Calculated properties

With r²SCAN, we obtain for Sc₃TaRh₁₂ (space group #123) a unscreened plasma energy of free electrons of 5.14 eV, a least unscreened plasma energy over polarisations of 4.88 eV, a lowest plasmon of 9.76 eV, a plasmonic quality −ε1/ε2 at 633 nm of 0.60, a sunlight absorbed by an opaque piece of 32 % and a daylight through a 10 nm film of 20 %.

With r²SCAN, we obtain for Hf₅Ge₄ (space group #193) a unscreened plasma energy of free electrons of 3.36 eV, a least unscreened plasma energy over polarisations of 2.63 eV, a lowest plasmon of 18.57 eV, a sunlight absorbed by an opaque piece of 47 %, a daylight through a 10 nm film of 22 % and a width of hyperbolic range of 0.00 eV.

With r²SCAN, we obtain for Sr₂MgCu₃Ge₄ (space group #115) a unscreened plasma energy of free electrons of 4.73 eV, a least unscreened plasma energy over polarisations of 3.43 eV, a lowest plasmon of 13.49 eV, a plasmonic quality −ε1/ε2 at 633 nm of 0.84, a sunlight absorbed by an opaque piece of 39 % and a daylight through a 10 nm film of 55 %.

Calculations on Y₃Pd₂Au (space group #65) with r²SCAN yield a unscreened plasma energy of free electrons of 5.78 eV, a least unscreened plasma energy over polarisations of 5.62 eV, a lowest plasmon of 11.04 eV, a plasmonic quality −ε1/ε2 at 633 nm of 0.57, a sunlight absorbed by an opaque piece of 38 % and a daylight through a 10 nm film of 52 %.

Calculations on Ba₃Ag₄As₄ (space group #71) with r2SCAN+rVV10 yield a unscreened plasma energy of free electrons of 1.51 eV, a least unscreened plasma energy over polarisations of 0.27 eV, a lowest plasmon of 11.53 eV, a sunlight absorbed by an opaque piece of 61 %, a daylight through a 10 nm film of 31 % and a width of hyperbolic range of 0.11 eV.

With r²SCAN, we obtain for IrAuSn₂ (space group #164) a unscreened plasma energy of free electrons of 6.53 eV, a least unscreened plasma energy over polarisations of 4.43 eV, a lowest plasmon of 14.54 eV, a plasmonic quality −ε1/ε2 at 633 nm of 0.25, a sunlight absorbed by an opaque piece of 38 % and a daylight through a 10 nm film of 27 %.

With r²SCAN, we obtain for PdCu4Au (space group P21/m) a unscreened plasma energy of free electrons of 6.65 eV, a least unscreened plasma energy over polarisations of 6.30 eV, a plasmonic quality −ε1/ε2 at 633 nm of 0.88, a sunlight absorbed by an opaque piece of 27 %, a daylight through a 10 nm film of 32 % and a width of hyperbolic range of 0.00 eV.

With r2SCAN+rVV10, we obtain for PtRhSe₄ (space group #12) a unscreened plasma energy of free electrons of 3.86 eV, a least unscreened plasma energy over polarisations of 3.04 eV, a lowest plasmon of 21.62 eV, a sunlight absorbed by an opaque piece of 48 %, a daylight through a 10 nm film of 23 % and a width of hyperbolic range of 0.00 eV.

Calculations on Ag₃Zn₃Ga₂ (space group #12) with r²SCAN yield a unscreened plasma energy of free electrons of 6.28 eV, a least unscreened plasma energy over polarisations of 5.68 eV, a lowest plasmon of 11.36 eV, a plasmonic quality −ε1/ε2 at 633 nm of 0.87, a sunlight absorbed by an opaque piece of 22 % and a daylight through a 10 nm film of 15 %.

With r²SCAN, we obtain for SrPt₃Al₉ (space group #155) a unscreened plasma energy of free electrons of 3.32 eV, a least unscreened plasma energy over polarisations of 2.27 eV, a lowest plasmon of 15.78 eV, a sunlight absorbed by an opaque piece of 51 %, a daylight through a 10 nm film of 28 % and a width of hyperbolic range of 0.00 eV.

Calculations on Ru₃ZnAl₄ (space group #123) with r²SCAN yield a unscreened plasma energy of free electrons of 4.55 eV, a least unscreened plasma energy over polarisations of 3.52 eV, a lowest plasmon of 21.83 eV, a sunlight absorbed by an opaque piece of 43 %, a daylight through a 10 nm film of 30 % and a width of hyperbolic range of 0.00 eV.

Calculations on Pd₂PtIn (space group #59) with r²SCAN yield a unscreened plasma energy of free electrons of 4.91 eV, a least unscreened plasma energy over polarisations of 4.67 eV, a plasmonic quality −ε1/ε2 at 633 nm of 0.42, a sunlight absorbed by an opaque piece of 36 %, a daylight through a 10 nm film of 26 % and a width of hyperbolic range of 0.00 eV.

Calculations on YPdSi₂ (space group #63) with r²SCAN yield a unscreened plasma energy of free electrons of 4.85 eV, a least unscreened plasma energy over polarisations of 3.90 eV, a lowest plasmon of 16.58 eV, a plasmonic quality −ε1/ε2 at 633 nm of 0.00, a sunlight absorbed by an opaque piece of 43 % and a daylight through a 10 nm film of 29 %.

With r²SCAN, we obtain for LuGe₂ (space group #63) a unscreened plasma energy of free electrons of 5.78 eV, a least unscreened plasma energy over polarisations of 3.95 eV, a lowest plasmon of 16.43 eV, a plasmonic quality −ε1/ε2 at 633 nm of 0.41, a sunlight absorbed by an opaque piece of 37 % and a daylight through a 10 nm film of 31 %.

With r²SCAN, we obtain for Mg₆InSn₂ (space group #71) a unscreened plasma energy of free electrons of 7.80 eV, a least unscreened plasma energy over polarisations of 6.58 eV, a lowest plasmon of 12.02 eV, a plasmonic quality −ε1/ε2 at 633 nm of 0.59, a sunlight absorbed by an opaque piece of 19 % and a daylight through a 10 nm film of 12 %.

Calculations on LuPd3 (space group Pm-3m) with r²SCAN yield a unscreened plasma energy of free electrons of 4.95 eV, a lowest plasmon of 10.20 eV, a sunlight absorbed by an opaque piece of 51 %, a daylight through a 10 nm film of 24 % and a mean interband ε2 from 800 to 2500 nm of 7.7.